| crystal | symmetry | case | theory | remark | result | measured |
|---|---|---|---|---|---|---|
| tetragonal MgScZr2C | No. 123 | - | PET-OMAD-S (machine-learned potential) | without LO-TO splitting | highest-frequency Γ mode without LO–TO splitting 519 cm^-1 | - |
| trigonal K2SnAs2S6 | No. 147 | - | r²SCAN + spin-orbit coupling | - | intrinsic Seebeck coefficient along the a axis at 900 K -476 uV/K; intrinsic c-axis thermopower at 900 K -647 uV/K | - |
| tetragonal Ti4V4C3N | No. 107 | - | HISS | - | average DOS within approximately ±0.4 eV of the Fermi level 0.376 states/eV per atom | - |
| monoclinic SnP2O6 | No. 9 | - | r2SCAN meta-GGA | - | energy above hull (E_hull) 27 meV/atom; cohesive energy 5.12 eV atom⁻¹; density ρ 3.00 g/cm3; E_form (SOC) -2.106 eV atom⁻¹ | SnP2O6 (amorphous): density = 3.38 g/cm³ (296 K) |
| SiBN:H glass (52 at.% Si, 7 at.% B, 23 at.% N and 18 at.% H, density 2.011 g/cm³) | - | - | r²SCAN+rVV10 | a learned potential made the glass; this method failed its lab check; its conductivities tend to be low | κAF at 100 K 0.332 W/mK; κAF at 150 K 0.453 W/mK; κAF at 200 K 0.527 W/mK; κAF at 250 K 0.575 W/mK; κAF at 400 K 0.645 W/mK; κAF at 500 K 0.665 W/mK | - |
| LiNpSb2O8 | Cmmm | - | r2SCAN meta-GGA | - | saturation magnetisation μ_0M_s 0.15 T | - |
| orthorhombic CaZnTi4O8 | No. 38 | - | BEEF-vdW | doubtful: it includes the strain energy of another functional's geometry | enthalpy of formation -2.70 eV atom⁻¹ | - |
| K3MgIr2O9 | P63/mmc | - | HSE06 hybrid DFT | - | computed E_gap 0.54 eV | - |
| monoclinic Na2LaBiS4 | No. 10 | - | DFT-LDA | - | computed E_gap 1.74 eV | - |
| Lu2PdAg | P4/mmm | +1% uniaxial strain along [110] | r2SCAN meta-GGA | - | lowest ω_opt(Γ) (< 0 if imaginary) 65.17 cm^-1 | - |
| tetragonal Ca2OTe | No. 129 | - | HSE06 hybrid DFT | - | computed direct band gap 2.77 eV; computed band gap including spin-orbit coupling 2.55 eV; computed direct band gap with SOC 2.55 eV | - |
| Au6InAl2 | C2/c | (111) surface | r²SCAN+rVV10 | - | work function φ 4.75 eV | - |
| Rb3Pb2Br3Cl4 | Imm2 | - | r²SCAN+rVV10 | - | electron density-of-states effective mass 1.1 mₑ; effective conduction band density of states (300 K) 2.9e+19 per cm³; spacing of the two lowest CBs 0.22 eV; hole effective mass 0.46 mₑ; hole DOS effective mass 1.0 mₑ; effective density of states for holes at T = 300 K 2.5e+19 per cm³ | - |
| tetragonal Ag2CdSiSe4 | No. 121 | -1% uniaxial strain along [001] | B3LYP+SOC | - | volume per atom 27.3 Å3/atom | - |
| tetragonal Ta3Mo2Pd | No. 123 | - | r2SCAN meta-GGA | - | plasma frequency ωp 4.59 eV; rms Fermi velocity ⟨v_F²⟩^(1/2) 4.42 ×10⁵ m/s; ρ0λ product 11.5 ×10⁻¹⁶ Ω m²; smallest intraband plasma frequency 4.41 eV; maximum Drude plasma frequency 4.92 eV; ρ × λ (best axis) 11.2 ×10⁻¹⁶ Ω m² | - |
| triclinic BOS | No. 1 | - | r²SCAN+rVV10 | - | C44 16.6 GPa; C55 12.4 GPa; C66 10.6 GPa; C14 5.9 GPa; C15 -2.3 GPa; C16 -3.3 GPa | - |
| rhombohedral InGaF6 | No. 148 | electron transport | HSE06 + spin-orbit coupling | - | 900 K Seebeck coefficient when doped to 1e+18 carriers per cubic centimeter -549 uV/K; 900 K Seebeck coefficient when doped to 1e+19 carriers per cubic centimeter -352 uV/K; 900 K Seebeck coefficient when doped to 1e+20 carriers per cubic centimeter -168 uV/K | - |
| orthorhombic SrLaAuTe3 | No. 63 | - | r²SCAN+rVV10 shifted to the HSE06 gap | - | computed absorption threshold measured from the band-gap energy 0.42 eV; photon energy at which the direct absorption coefficient reaches 10 μm⁻¹ 2.41 eV; α_direct at λ = 589 nm 3.8 per μm; ideal solar cell efficiency for a 0.5 μm thick absorber with direct absorption only 20.3 % | - |
| monoclinic TiNb5C6 | No. 12 | - | r2SCAN meta-GGA | - | C11 577 GPa; C12 156 GPa; C13 180 GPa; C22 580 GPa; C23 180 GPa; C33 553 GPa | - |
| sillimanite (Al2SiO5) | - | O(i) center | r²SCAN with HSE06 band edges | - | (-/2-) CTL above the VBM 3.51 eV; (-/2-) CTL below the CBM 3.56 eV | - |
| cubic V2SiO4 | No. 227 | - | r²SCAN+U | - | bulk modulus B0 204 GPa | - |
| orthorhombic Ba3MgGa4 | No. 59 | - | r2SCAN meta-GGA | - | ε2^inter(3 eV) 12; ε2^inter(5 eV) 5.1 | - |
| cubic MnNiRhZn | No. 216 | - | r2SCAN meta-GGA | - | Zn 3d orbital occupancy per atom 10; occupied Zn 3d band center relative to the Fermi level -6.94 eV | - |
| monoclinic Sr2TiVO6 | No. 12 | - | r²SCAN+U | - | effective mass of electrons at an angle of 3° to the crystallographic c axis 0.64 mₑ; effective mass of electrons along the crystallographic b axis 0.69 mₑ; CB effective mass me* at 3° from the a* direction 1.4 mₑ | - |
| tetragonal WSi2 | - | isolated In solute atom | r2SCAN meta-GGA | it replaces Si | solution energy at the solubility limit 1.94 eV; ΔV 9.0 Å³ per solute atom | - |
| spinel MgSc2Se4 | - | - | full matrix elements in PBEsol, on HSE06's bands | - | hole mobility calculated with full matrix elements 41 cm2/V·s | - |
| orthorhombic Ni6IrZn3Ga2C | No. 47 | - | r2SCAN meta-GGA | - | magnetization M 0.00 μB per atom | - |
| Sc2S3 | P-3m1 | sheet, 3 layers | HSE06+D3 | - | cleaving energy 0.22 J m⁻² | - |
| Ba3Hf2TiO9 | P-3m1 | - | r2SCAN meta-GGA | - | CBM effective mass 0.93 mₑ | - |
| film of tetragonal W2B (211) on cubic LaMg (100), lattice match 2 | - | - | r²SCAN+rVV10 | - | interface separation energy 3.14 J m⁻²; minimum interfacial distance 2.66 angstrom; work function difference (film minus the substrate) 2.49 eV | - |
| (0001)-oriented hexagonal AmCl3 surface | No. 176 | 4.1 Å film | HSE06 hybrid DFT | doubtful: it includes the strain energy of another functional's geometry | surface energy γ -0.06 J m⁻² | - |
| CrB-type LaGa | No. 63 | - | r2SCAN meta-GGA | - | density ρ 6.18 g/cm3; energy above the lowest-energy combination of other phases -14 meV/atom; cohesive energy 4.08 eV atom⁻¹; DOS(EF) 0.65 per eV per atom | - |